formula  space group  method  result
LaCoZn3  Pm-3m  PET-OMat-S (machine-learned potential)  unit cell volume 99.08 Å³; number of atoms in the cell 5
wurtzite cadmium selenide  P6_3mc  r²SCAN+rVV10  volume of the unit cell 113.7 Å³; number of atoms in the cell 4
LiLaSnP2  Pmmm  DFT-PBE  unit cell volume 106.6 Å³; number of formula units Z 1
KTlCl2  P4/mmm  DFT (r2SCAN)  unit cell volume 129.3 Å³; number of formula units Z 1
YGaI4  C2/m  rVV10  unit cell volume (12 atoms) 482.7 Å³
L12 TiAl3  Pm-3m  DFT (r2SCAN)  unit cell volume 61.82 Å³; number of atoms in the cell 4
body-centered cubic platinum  -  hybrid DFT (HSE06)  unit cell volume (2 atoms) 30.54 Å³
Cu2InGaTe4  I-42m  PET-OMat-S (machine-learned potential)  volume of the conventional unit cell 474.1 Å³; number of formula units Z 2
scotlandite (lead(II) sulfite)  -  DFT-PBE  conventional cell volume (Z = 2) 154.6 Å³
Cu2BaGeO4  P-3m1  MACE-MPA-0 (machine-learned potential)  unit cell volume 134.8 Å³; number of atoms in the cell 8
Ca2Cu3NiAs4  P-4m2  DFT (r2SCAN)  unit cell volume 173.0 Å³; number of formula units Z 1
AgCuSn  I4/mmm  PET-MAD-S 1.6 (machine-learned potential)  cell volume V (12 atoms) 221.1 Å³; volume per atom 18.42 Å³
Co3Ru4Cu5  P3m1  DFT (r2SCAN)  unit-cell volume (12 atoms) 147.6 Å³
Y2ZrN3  Immm  DFT (r2SCAN)  cell volume 163.2 Å³; number of atoms in the cell 12
Mg2RuInGa2  C2/m  DFT (r2SCAN)  unit cell volume (Z = 2) 215.5 Å³; volume per atom 17.96 Å³
Nb8Rh23Ag  P4/mmm  DFT (r2SCAN)  unit cell volume 465.6 Å³; number of formula units Z 1
cubic double perovskite BYNO  -  MACE-MPA-0 (machine-learned potential)  cell volume 626.9 Å³; number of formula units Z 4
Al2NP  R3m  BLYP  volume of the conventional unit cell (hexagonal axes, 12 atoms) 193.2 Å³
K4Sr2TiP4  Cc  r²SCAN+rVV10  conventional cell volume 1304 Å³; number of formula units Z 4
CdHg3ZnSe5  R3m  SCAN+rVV10  conventional cell volume (hexagonal axes) 821.6 Å³; number of formula units Z 3
MgCd3Zn2S6  Cm  MACE-MPA-0 (machine-learned potential)  unit cell volume 566.0 Å³; number of formula units Z 2; volume per atom 23.58 Å³
Ag3In2I5  C2/m  DFT-PBEsol  unit cell volume (Z = 2) 613.9 Å³
Ca2Pd2Ga  C2/c  DFT (r2SCAN)  volume of the unit cell (20 atoms) 426.5 Å³
B1 zinc(II) oxide  -  DFT-PBEsol  unit cell volume 78.08 Å³; number of atoms in the cell 8